Simulation summary

Calculations on the (100) surface plane of rubidium magnesium oxide (Rb2MgO2) (I-42d, tetragonal) with HSE06, as a correction to r2SCAN (remark: from the mean of two faces 1.9 eV apart; a learned potential puts a cut that couldn't be used 0.20 J/m² lower; the crystal distorts in a learned potential) yield a depth of the HSE06 conduction band minimum below the vacuum level of -0.21 eV and a HSE06 ionization potential of the most stable surface of 2.98 eV. With HSE06, as a correction to r2SCAN, we obtain for the (110) surface of Pb2LuTaO6 (I4/m) (remark: from the mean of two faces 0.5 eV apart; about 0.7 eV more on a face of like energy; the crystal distorts in a learned potential) a depth of the HSE06 conduction band minimum below the vacuum level of 2.19 eV and a HSE06 ionization potential of the most stable surface of 5.31 eV.